First-principles data

Calculations on electrons in KMgP [P4/nmm] with r2SCAN+SOC yield a thermoelectric power (TEP) at 600 K with doping of 1e+18 per cubic centimetre of -411 μV/K, a thermoelectric power (TEP) at 600 K with doping of 1e+19 per cubic centimetre of -224 μV/K and a thermoelectric power (TEP) at 600 K with doping of 1e+20 per cubic centimetre of -107 μV/K. With r2SCAN+SOC, we obtain for electron carriers in indium fluoride [Pm-3m] a thermoelectric power (TEP) at 600 K with doping of 1e+18 per cubic centimetre of -476 μV/K, a thermoelectric power (TEP) at 600 K with doping of 1e+19 per cubic centimetre of -281 μV/K and a thermoelectric power (TEP) at 600 K with doping of 1e+20 per cubic centimetre of -111 μV/K. With r2SCAN+SOC, we obtain for electron carriers in MoLa2O6 [I41/acd] a thermoelectric power (TEP) at 600 K with doping of 1e+18 per cubic centimetre of -731 μV/K, a thermoelectric power (TEP) at 600 K with doping of 1e+19 per cubic centimetre of -533 μV/K, a thermoelectric power (TEP) at 600 K with doping of 1e+20 per cubic centimetre of -335 μV/K and a thermoelectric power (TEP) at 600 K with doping of 1e+21 per cubic centimetre of -147 μV/K. With r2SCAN+SOC, we obtain for holes in Sc4In2O9 [P-3c1] a thermoelectric power (TEP) at 600 K with doping of 1e+18 per cubic centimetre of 822 μV/K, a thermoelectric power (TEP) at 600 K with doping of 1e+19 per cubic centimetre of 623 μV/K, a thermoelectric power (TEP) at 600 K with doping of 1e+20 per cubic centimetre of 425 μV/K and a thermoelectric power (TEP) at 600 K with doping of 1e+21 per cubic centimetre of 230 μV/K. With HSE06+SOC, we obtain for mobile holes (h⁺) in lithium tellurate [P4122] (remark: The holes are so heavy that they may hop rather than move in bands, which the calculation assumes) a thermoelectric power (TEP) at 600 K with doping of 1e+18 per cubic centimetre of 847 μV/K, a thermoelectric power (TEP) at 600 K with doping of 1e+19 per cubic centimetre of 649 μV/K, a thermoelectric power (TEP) at 600 K with doping of 1e+20 per cubic centimetre of 451 μV/K and a thermoelectric power (TEP) at 600 K with doping of 1e+21 per cubic centimetre of 256 μV/K. Calculations on mobile holes (h⁺) in Ir4LaB4 [P42/n] with r2SCAN+SOC (remark: The undoped crystal's own electrons and holes change the coefficient by 10 μV/K or more up to 10²¹ per cm³ at 300 K, up to 10²¹ at 600 K and up to 10²¹ at 900 K, and the second set's often at heavier doping and lower temperature too. Those values, of which some even have their sign reversed, hang on the overlap, and on giving electrons and holes the same relaxation time. r2SCAN can close a real gap. HSE06 gives these bands no gap) yield a thermoelectric power (TEP) at 600 K with doping of 1e+18 per cubic centimetre of 8 μV/K, a thermoelectric power (TEP) at 600 K with doping of 1e+19 per cubic centimetre of 8 μV/K, a thermoelectric power (TEP) at 600 K with doping of 1e+20 per cubic centimetre of 8 μV/K and a thermoelectric power (TEP) at 600 K with doping of 1e+21 per cubic centimetre of 8 μV/K. Calculations on electrons in LaMg2NbN4 [Pmn21] with r2SCAN+SOC yield a thermoelectric power (TEP) at 600 K with doping of 1e+18 per cubic centimetre of -545 μV/K, a thermoelectric power (TEP) at 600 K with doping of 1e+19 per cubic centimetre of -348 μV/K, a thermoelectric power (TEP) at 600 K with doping of 1e+20 per cubic centimetre of -166 μV/K and a thermoelectric power (TEP) at 600 K with doping of 1e+21 per cubic centimetre of -85 μV/K. With r2SCAN+SOC, we obtain for electron carriers in mercury(II) hydroxide nitrate [P21/c] a thermoelectric power (TEP) at 600 K with doping of 1e+18 per cubic centimetre of -535 μV/K, a thermoelectric power (TEP) at 600 K with doping of 1e+19 per cubic centimetre of -338 μV/K, a thermoelectric power (TEP) at 600 K with doping of 1e+20 per cubic centimetre of -157 μV/K and a thermoelectric power (TEP) at 600 K with doping of 1e+21 per cubic centimetre of -43 μV/K. Calculations on mobile holes (h⁺) in NbCu3Se3S [R3m] with r2SCAN+SOC yield a thermoelectric power (TEP) at 600 K with doping of 1e+18 per cubic centimetre of 667 μV/K, a thermoelectric power (TEP) at 600 K with doping of 1e+19 per cubic centimetre of 470 μV/K, a thermoelectric power (TEP) at 600 K with doping of 1e+20 per cubic centimetre of 281 μV/K and a thermoelectric power (TEP) at 600 K with doping of 1e+21 per cubic centimetre of 122 μV/K. Calculations on mobile holes (h⁺) in pseudowollastonite-type strontium germanate [C2/c] with HSE06+SOC yield a thermoelectric power (TEP) at 600 K with doping of 1e+18 per cubic centimetre of 774 μV/K, a thermoelectric power (TEP) at 600 K with doping of 1e+19 per cubic centimetre of 576 μV/K, a thermoelectric power (TEP) at 600 K with doping of 1e+20 per cubic centimetre of 378 μV/K and a thermoelectric power (TEP) at 600 K with doping of 1e+21 per cubic centimetre of 181 μV/K. Calculations on holes in CuGaGeS4 [I-4] with r2SCAN+SOC yield a thermoelectric power (TEP) at 600 K with doping of 1e+18 per cubic centimetre of 798 μV/K, a thermoelectric power (TEP) at 600 K with doping of 1e+19 per cubic centimetre of 599 μV/K, a thermoelectric power (TEP) at 600 K with doping of 1e+20 per cubic centimetre of 402 μV/K and a thermoelectric power (TEP) at 600 K with doping of 1e+21 per cubic centimetre of 209 μV/K. With r2SCAN+SOC, we obtain for mobile holes (h⁺) in TbCsS2 [P63/mmc] a thermoelectric power (TEP) at 600 K with doping of 1e+18 per cubic centimetre of 683 μV/K, a thermoelectric power (TEP) at 600 K with doping of 1e+19 per cubic centimetre of 485 μV/K, a thermoelectric power (TEP) at 600 K with doping of 1e+20 per cubic centimetre of 292 μV/K and a thermoelectric power (TEP) at 600 K with doping of 1e+21 per cubic centimetre of 131 μV/K. Calculations on holes in CaLaBiTe [R3m] with r2SCAN+SOC (remark: The undoped crystal's own electrons and holes change the coefficient by 10 μV/K or more up to 10¹⁹ per cm³ at 300 K, up to 10¹⁹ at 600 K and up to 10²⁰ at 900 K, and the second set's often at heavier doping and lower temperature too. Those values, of which some even have their sign reversed, hang on the gap, and on giving electrons and holes the same relaxation time. r2SCAN usually makes a gap too narrow. HSE06 gives these bands a gap of 0.14 eV) yield a thermoelectric power (TEP) at 600 K with doping of 1e+18 per cubic centimetre of -95 μV/K, a thermoelectric power (TEP) at 600 K with doping of 1e+19 per cubic centimetre of 6 μV/K, a thermoelectric power (TEP) at 600 K with doping of 1e+20 per cubic centimetre of 142 μV/K and a thermoelectric power (TEP) at 600 K with doping of 1e+21 per cubic centimetre of 54 μV/K. With HSE06+SOC, we obtain for electron carriers in BeTi [Pm-3m] a thermoelectric power (TEP) at 600 K with doping of 1e+18 per cubic centimetre of 38 μV/K, a thermoelectric power (TEP) at 600 K with doping of 1e+19 per cubic centimetre of 38 μV/K, a thermoelectric power (TEP) at 600 K with doping of 1e+20 per cubic centimetre of 37 μV/K and a thermoelectric power (TEP) at 600 K with doping of 1e+21 per cubic centimetre of 16 μV/K. Calculations on electron carriers in SnSe3 [P21/m] with HSE06+SOC yield a thermoelectric power (TEP) at 600 K with doping of 1e+18 per cubic centimetre of 20 μV/K, a thermoelectric power (TEP) at 600 K with doping of 1e+19 per cubic centimetre of 19 μV/K, a thermoelectric power (TEP) at 600 K with doping of 1e+20 per cubic centimetre of 13 μV/K and a thermoelectric power (TEP) at 600 K with doping of 1e+21 per cubic centimetre of -53 μV/K. With r2SCAN+SOC, we obtain for electron carriers in Ir3ScSi7 [R-3c] (remark: The undoped crystal's own electrons and holes change the coefficient by 10 μV/K or more up to 10²⁰ per cm³ at 300 K, up to 10²¹ at 600 K and up to 10²¹ at 900 K, and the second set's often at heavier doping and lower temperature too. Those values hang on the overlap, and on giving electrons and holes the same relaxation time. HSE06 gives these bands no gap) a thermoelectric power (TEP) at 600 K with doping of 1e+18 per cubic centimetre of -41 μV/K, a thermoelectric power (TEP) at 600 K with doping of 1e+19 per cubic centimetre of -43 μV/K, a thermoelectric power (TEP) at 600 K with doping of 1e+20 per cubic centimetre of -62 μV/K and a thermoelectric power (TEP) at 600 K with doping of 1e+21 per cubic centimetre of -63 μV/K. Calculations on mobile holes (h⁺) in tantalum(V) nitride [Cmcm] with HSE06+SOC yield a thermoelectric power (TEP) at 600 K with doping of 1e+18 per cubic centimetre of 628 μV/K, a thermoelectric power (TEP) at 600 K with doping of 1e+19 per cubic centimetre of 430 μV/K, a thermoelectric power (TEP) at 600 K with doping of 1e+20 per cubic centimetre of 238 μV/K and a thermoelectric power (TEP) at 600 K with doping of 1e+21 per cubic centimetre of 75 μV/K. With r2SCAN+SOC, we obtain for electron carriers in rock-salt cadmium oxide (remark: The undoped crystal's own electrons and holes change the coefficient by 10 μV/K or more up to 10¹⁸ per cm³ at 300 K, up to 10¹⁹ at 600 K and up to 10¹⁹ at 900 K, and the second set's often at heavier doping and lower temperature too. Those values hang on the gap, and on giving electrons and holes the same relaxation time. r2SCAN usually makes a gap too narrow. HSE06 gives these bands a gap of 0.88 eV) a thermoelectric power (TEP) at 600 K with doping of 1e+18 per cubic centimetre of -15 μV/K, a thermoelectric power (TEP) at 600 K with doping of 1e+19 per cubic centimetre of -45 μV/K and a thermoelectric power (TEP) at 600 K with doping of 1e+20 per cubic centimetre of -47 μV/K.